Simulation summary

DFT-PBEsol gives MgBeSbH [No. 156] a unit cell volume of 60.69 Å³, a number of formula units Z of 1 and a volume per atom of 15.17 Å³. r²SCAN+D4 predicts that NbOCl3 [P42nm] has a cell volume of 470.0 Å³ and a number of atoms in the cell of 20. DFT-r2SCAN predicts that Mn2Pd4GaSb [R-3m] has a cell volume (hexagonal axes, 24 atoms) of 375.8 Å³. DFT-r2SCAN predicts that Zr2TiNiSi4 [Pm] has a conventional cell volume (8 atoms) of 123.6 Å³. HISS+SOC gives ScPt5Sb [P4/mmm] a volume of the unit cell of 118.6 Å³ and a number of formula units Z of 1. DFT-PBEsol gives In$_{2}$GaAs$_{3}$ [No. 115] a cell volume of 315.5 Å³ and a number of formula units Z of 2. r²SCAN+rVV10 gives TlSi2P2 [C2/m] a unit cell volume of 441.2 Å³ and a number of atoms in the cell of 20. DFT-r2SCAN gives InAlP$_{2}$ [No. 59] a cell volume V of 147.8 Å³ and a number of atoms in the cell of 8.